DFT results

Formula, Symmetry, Case, Method, Remark, Result
Ir₂Si deposited on 4H-SiC (000-1), -, -, r2SCAN with HSE06 band edges, this method failed its lab check, n-type SBH 1.44 eV; p-type SBH 1.69 eV
WCoNi₂ intermetallic, "I4/mmm, tetragonal", -, PBEsol, -, mean Fermi speed 2.679 10⁵ m/s; Voigt–Reuss–Hill shear modulus 124.3 GPa; aggregate Young's modulus Y (VRH) 325.8 GPa; elastic stiffness c11 390.0 GPa; elastic stiffness c12 259.7 GPa; elastic stiffness c13 215.4 GPa
N-melilite (N₄O₃Si₃Y₂), -, -, r2SCAN, signs depend on the cell's orientation, 41 component of the linear electro-optic tensor r 0.84 pm/V; 63 component of the linear electro-optic tensor r 0.81 pm/V
ZnIn4P4Se, R3m, -, DD-r2SCANH+SOC, -, computed bandgap 1.45 eV
GeNa₂Rb₂S₄, "C2/c, monoclinic", -, r2SCAN+rVV10, -, conduction-band effective mass 0.42 mₑ
ordered Al₀.₅Ga₀.₅Te, "P4/nmm, tetragonal", -1.5% biaxial strain in the (001) plane, PET-OMat-S (machine-learned potential), -, E_strained − E_unstrained 2.611 meV per atom; mean in-plane normal stress in the tension-positive convention -1.089 GPa
Sr2Pd4In3Sb, P-4m2, -, r2SCAN, -, interband ε_2 at 0.5 eV 83; interband ε_2 at 0.75 eV 45; interband ε_2 at 1 eV 36; interband ε_2 at 1.25 eV 35; interband ε_2 at 1.5 eV 25; interband ε_2 at 2 eV 9.3
BaO₁₄P₄Sc₂, "P-1, triclinic", -, r2SCAN, -, shear modulus 38.2 GPa; Young's modulus of elasticity 90.2 GPa; Poisson's ratio ν 0.18; density 3.15 g/cm3; bulk modulus B 45.0 GPa; Ranganathan–Ostoja-Starzewski anisotropy index 0.80
W (110) coating on Al-terminated V₂AlC (0001), -, -, r2SCAN+rVV10, -, "work of separation 4.33 J m⁻²; min(W_sep, 2γ_metal) 4.33 J m⁻²; Young contact angle θ_Y 83.9 degrees; interfacial distance 2.21 Å"
AsGa₄N₃, "P3m1, trigonal", "+3% uniaxial strain along [1-100], other dimensions held", PBEsol, -, lowest zone-center optical phonon frequency (negative if imaginary) 53.81 cm^-1
Cr₂Se₃ (chromium selenide), "P-31c, trigonal", -, r2SCAN, -, Δa/a (%) per 1% ΔV/V 0.28; percentage change in lattice constant c for a volume change of 1% 0.43
Sr5Ga2As6, Pbam, -, r2SCAN+rVV10, -, electron mass parallel to the c-axis 0.17 mₑ; conduction-band effective mass along b 0.35 mₑ; effective mass of electrons along the crystallographic a axis 1.2 mₑ